Computed values

Calculations on TaNiGa (Cmcm) with r²SCAN yield a volume per atom of 14.2 Å³ per atom.